Calculated properties

When Dy3Cu4Ge4 (space group Immm) is calculated with r2SCAN, the colour CIELAB (L*) is 73, the colour CIELAB (a*) is 4, the colour CIELAB (b*) is -2 and the colour CIELAB (C*) is 4.
When CaZr2N3 (calcium zirconium nitride) (space group #71) is calculated with r2SCAN, the colour CIELAB (L*) is 53, the colour CIELAB (a*) is 0.00, the colour CIELAB (b*) is -6 and the colour CIELAB (C*) is 6.
When Pd2Te3 (space group R-3c) is calculated with r²SCAN+rVV10, the colour CIELAB (L*) is 83, the colour CIELAB (a*) is -3, the colour CIELAB (b*) is -2 and the colour CIELAB (C*) is 3.
When Sr2Pt4ZnGe3 (strontium platinum zinc germanide) (space group #115) is calculated with r2SCAN, the colour CIELAB (L*) is 78, the colour CIELAB (a*) is 0.00, the colour CIELAB (b*) is 6 and the colour CIELAB (C*) is 6.